| Compound | Space group | System | Functional | Remark | Result |
|---|---|---|---|---|---|
| copper vanadium oxide (CuVO3) | C2/c | - | r2SCAN+rVV10 | - | theoretical density 4.61 g/cm³; energy relative to competing phases 60 meV/atom; E_coh per atom 5.43 eV atom⁻¹ |
| CaFe2SnO6 | R3 | - | r2SCAN+U | - | in-plane (ab) electron effective mass 2.5 m_0; effective mass of electrons along the crystallographic c axis 12 m_0 |
| Sr2SnO(PO4)2 | C2/c | - | DFT-r2SCAN | - | constant-volume specific heat (Cv, 298 K) 0.482 J/g·K |
| ZnSbF5 | Cc | - | DFT-r2SCAN | - | elastic constant C46 3.3 GPa |
| MnAu2Sn6 | Immm | (110) surface, 11.1 Å film | DFT-r2SCAN | - | specific surface energy 0.51 J/m2 |
| tin germanide (SnGe7) | P-43m | - | DFT-r2SCAN | - | direction-averaged coefficient of linear thermal expansion (CLTE) at room temperature 7.0 ×10⁻⁶ K⁻¹; average linear thermal expansion coefficient between 300 and 1000 K 7.6 ×10⁻⁶ K⁻¹; αL (full QHA, 300 K) 7.2 ×10⁻⁶ K⁻¹; thermal expansivity due to electrons 0.1 ×10⁻⁶ K⁻¹; Grüneisen parameter γ at room temperature 0.85; thermal pressure coefficient γV at room temperature 1.3 MPa/K |
| aluminum hafnium oxide (Al2HfO5) | Cmcm | vacant O site, at (0, 0.31, 0.56), Wyckoff 8f | DD-RSH-CAM | further charges may be stable | ε(0/2+) − Ev 6.57 eV; Ec − ε(0/2+) 1.98 eV |
| rubidium holmium protactinium sulfide (Rb3Ho3PaS8) | R-3m | - | DFT-HSE06 | 4f levels left out | computed Eg 1.85 eV |
| a-Ge27Se26Si24Te23 | - | - | r2SCAN+rVV10 | a learned potential made the glass; its conductivities tend to be high | minimum thermal conductivity κ_min at room temperature from the Cahill model 0.36 W/mK; high-temperature limit of the Cahill-Pohl minimum thermal conductivity 0.37 W/mK; longitudinal sound velocity vl 2.97 km s⁻¹; S-wave velocity 1.66 km s⁻¹ |
| In2Ga2N3As | P3m1 | - | DFT-PBEsol | - | density of states N(E) averaged over approximately EF ± 0.2 eV 0.096 states/eV per atom; arithmetic mean of the Voigt and Reuss shear moduli 46.08 GPa; Young's modulus E in the Hill approximation 122.0 GPa; C11 180.7 GPa; C12 81.67 GPa; C13 74.59 GPa |
| lead thorium fluoride (Pb2ThF8) | C2/m | - | r2SCAN+rVV10 | - | conduction-band effective mass 0.96 m_0 |
| zirconium iron germanide (ZrFe6Ge6) | P6/mmm | - | DFT-r2SCAN | - | net magnetic moment μ 0.00 μB/atom |
| Nd3ON2(01-11) | P-3m1 | - | DFT-r2SCAN | - | E_vac − EF 2.26 eV |
| MgMo2O2(PO4)2 | P-1 | absolute temperature 600 K | r2SCAN+U | - | phonon thermal conductivity 3.1 W/mK; isotopically pure κph 3.1 W/mK; phonon thermal conductivity κph in grains of size 100 nm 2.8 W/mK; phonon thermal diffusivity Dph 1.0 mm²/s; CV/V 3.02 MJ/(m³ K); anharmonic phonon line width in % of frequency (heat-capacity-weighted average) 4.1 |
| intermetallic TiMnIrPd | P42/mmc | - | MS1 | - | average volume per atom 14.4 Å³ per atom |
| γ-Ti3O5 | - | Al atom occupying an O lattice site (site 1 of 3), on 1 of 20 sublattice sites | DFT-HSE06 | doubtful: the cell isn't fully relaxed | density of states N(E) averaged over approximately EF ± 0.4 eV 0.129 states/eV per atom |
| intermetallic Mg2In3Ga4 | P-1 | - | DFT-r2SCAN | - | In 5s PDOS at EF (states/eV/In atom) 0.12; In 5p PDOS at EF (states/eV/In atom) 0.31; Ga 4s PDOS at EF (states/eV/Ga atom) 0.096; Ga 4p PDOS at EF (states/eV/Ga atom) 0.31 |
| intermetallic Ru4RhAl5(110) | P4/m | 9.4 Å thin film | SevenNet-l3i5 (machine-learned potential) | - | specific surface energy 2.48 J/m2 |
| bismuth magnesium telluride (Bi2MgTe4) | R-3m | - | r2SCAN and r2SCAN+rVV10 | - | highest polar LO phonon frequency 237 cm⁻¹ |
| silver zinc telluride (AgZnTe2) | I-42d | - | r2SCAN+rVV10 | - | vibrational contribution to the free energy at 50 K 18 meV/atom; vibrational contribution to the free energy at 100 K 10 meV/atom; vibrational contribution to the free energy at 200 K -21 meV/atom; vibrational contribution to the free energy at 298 K -63 meV/atom; vibrational contribution to the free energy at 600 K -237 meV/atom; vibrational contribution to the free energy at 1000 K -527 meV/atom |
| CrW2TeO12 | P1 | - | r2SCAN+SOC | - | energy separation of the spin-split valence bands 0.00 meV; CB spin splitting 38 meV; spin-splitting coefficient αCB 0.16 eV Å |
| intermetallic SrPtAu2In | Imm2 | - | DFT-r2SCAN | - | elastic constant C11 88.0 GPa; elastic constant C12 67.9 GPa; elastic constant C13 79.3 GPa; elastic constant C22 100 GPa; elastic constant C23 80.7 GPa; elastic constant C33 137 GPa |
| molybdenum tungsten nitride (Mo3WN4) | P-6m2 | - | DFT-HSE06 | - | average volume per atom 9.9 Å³ per atom |
| barium manganese zinc fluoride (BaMnZnF6) | P312 | - | PBEsol+U | - | average volume per atom 15.9 Å³ per atom |
| Cd4SbAsI2 | I-4 | - | DFT-r2SCAN | - | lowest zone-centre optic mode frequency (negative when imaginary) 25.32 cm⁻¹ |
| yttrium aluminum oxide (YAlO3) | Pnma | - | r2SCAN, harmonic | - | highest phonon frequency calculated with r2SCAN 762 cm⁻¹; lowest phonon frequency at cell-doubling wave vectors from r2SCAN (negative values denote imaginary modes) 101 cm⁻¹; r2SCAN ratio of the top to the bottom of the first phonon gap (1 if gapless) 1; r2SCAN harmonic volumetric specific heat at 298 K 2.932 MJ/(m³·K) |
| Ba3Te2S | P-3m1 | at 300 K | r2SCAN+rVV10 | - | wavenumber below which vibrational modes carry 50% of the heat current 46 cm⁻¹; wavenumber below which vibrational modes carry 90% of the heat current 82 cm⁻¹ |
| CuCo(PO4)2(001) | P21/m | outermost layer O, subsurface P | DFT-r2SCAN | The electron affinity lies outside the usual range, so it may be wrong | average surface stress (fxx + fyy)/2 (positive in tension) 0.5 N/m |
| sodium manganese fluoride (NaMnF4) | P21/c | (10-1) surface plane, outermost layer F, subsurface F and NaMn | r2SCAN+U | - | energy of occupied surface states above the valence band maximum 0.20 eV; unoccupied surface-state position below the conduction band edge 0.24 eV; average surface stress (fxx + fyy)/2 (positive in tension) 0.6 N/m |
| CaYAsS | R3m | - | r2SCAN shifted to the HSE06 gap | - | computed excess of the optical onset over the energy gap 0.80 eV; energy at which direct absorption first reaches 10 per micrometre 2.17 eV; direct optical absorption coefficient α at λ = 589 nm 8.7 per μm; ideal solar cell efficiency η (thickness L = 0.5 μm, direct absorption) 12.2 % |
| CaRuSiSe5 | Pc | - | DFT-r2SCAN | - | net magnetic moment μ 0.00 μB/atom |
| Li2CdSnS3Se | Cm | - | DFT-HSE06 | - | lowest zone-centre optic mode frequency (negative when imaginary) 70.80 cm⁻¹ |